{"formula": "monoclinic ZrGeO4", "sg": "P2_1", "xc": "SevenNet-0 (machine-learned potential)", "remark": "doubtful: it relaxed to a cell whose proportions differ from the given one's by over 8%", "unit-cell volume [Å³]": 134.7, "number of atoms in the cell": 12}
{"formula": "tetragonal Ti4O5", "sg": "I4/m", "xc": "GFN1-xTB (tight binding)", "conventional cell volume [Å³]": 179.2, "number of formula units Z": 2}
{"formula": "tetragonal KCdPS4", "sg": "I-4", "xc": "r²SCAN", "unit cell volume (Z = 2) [Å³]": 418.7}
{"formula": "Mg2Cd2ZnTe5", "sg": "R3m", "xc": "r²SCAN", "volume of the conventional unit cell (hexagonal axes) [Å³]": 999.2, "number of formula units Z": 3}
{"formula": "TiWRu2", "sg": "P4/mmm", "xc": "r²SCAN", "unit cell volume (4 atoms) [Å³]": 58.41}
{"formula": "orthorhombic PdAu14Sn", "sg": "Amm2", "xc": "r²SCAN", "unit cell volume (32 atoms) [Å³]": 564.5, "volume per atom [Å³]": 17.64}
{"formula": "rock-salt BaS", "sg": "Fm-3m", "xc": "PBEsol", "volume of the unit cell (8 atoms) [Å³]": 256.3}
{"formula": "cubic CsBaCl3", "sg": "P2_13", "xc": "PBE", "volume of the unit cell [Å³]": 877.0, "number of atoms in the cell": 20, "volume per atom [Å³]": 43.85}
{"formula": "SiS2", "sg": "P21/c", "xc": "PBE+D3(BJ)", "volume of the conventional unit cell (12 atoms) [Å³]": 268.5}
{"formula": "monoclinic C6H8Br2N2Ni", "sg": "P2/c", "xc": "r²SCAN+rVV10", "unit cell volume [Å³]": 448.7, "number of formula units Z": 2}
{"formula": "orthorhombic ordered In0.5Ga0.5N", "sg": "Pna2_1", "xc": "r²SCAN", "unit cell volume [Å³]": 213.9, "number of atoms in the cell": 16, "volume per atom [Å³]": 13.37}
{"formula": "trigonal Hf3Au2B4", "sg": "P-3m1", "xc": "r²SCAN", "volume of the unit cell [Å³]": 117.3, "number of atoms in the cell": 9, "volume per atom [Å³]": 13.03}
{"formula": "tetragonal La2FeIr4Ge3", "sg": "P-4m2", "xc": "r²SCAN", "remark": "not the ground state", "unit-cell volume (Z = 1) [Å³]": 184.9}
{"formula": "PdNi2AgCu2", "sg": "Cmmm", "xc": "MACE-MPA-0 (machine-learned potential)", "volume of the unit cell (Z = 2) [Å³]": 189.9, "volume per atom [Å³]": 15.83}
{"formula": "cubic TlAt", "sg": "Fm-3m", "xc": "HSE06", "unit cell volume (Z = 4) [Å³]": 374.8}
{"formula": "Ba3(AsO4)2", "sg": "R-3m", "xc": "HSE06", "volume of the conventional unit cell (hexagonal axes) [Å³]": 619.7, "number of formula units Z": 3, "volume per atom [Å³]": 15.89}
{"formula": "tetragonal AgGaSn2", "sg": "P4/mmm", "xc": "PET-MAD-S 1.6 (machine-learned potential)", "volume of the conventional unit cell [Å³]": 88.86, "number of formula units Z": 1, "volume per atom [Å³]": 22.22}
{"formula": "Ru5Mo", "sg": "P-3m1", "xc": "WC", "cell volume V [Å³]": 165.9, "number of atoms in the cell": 12}
{"formula": "cubic SrVO3", "xc": "PBEsol", "volume of the conventional unit cell [Å³]": 55.92, "number of atoms in the cell": 5}
{"formula": "tetragonal Rh4Zn2GaGe", "sg": "P4/mmm", "xc": "r²SCAN", "cell volume (Z = 1) [Å³]": 106.8, "volume per atom [Å³]": 13.35}
{"formula": "tetragonal IrAl8", "sg": "I4/mmm", "xc": "PBEsol", "cell volume V (18 atoms) [Å³]": 275.8}
{"formula": "tetragonal Hf2NbN3", "sg": "I4/mmm", "xc": "PBE", "unit cell volume (Z = 2) [Å³]": 137.9, "volume per atom [Å³]": 11.49}
{"formula": "α-CsReO4", "sg": "I41/amd", "xc": "AM05", "volume of the conventional unit cell [Å³]": 549.7, "number of formula units Z": 4}
{"formula": "LuIr2Te4I3", "sg": "P-1", "xc": "r²SCAN+D4", "volume of the conventional unit cell [Å³]": 686.0, "number of formula units Z": 2, "volume per atom [Å³]": 34.30}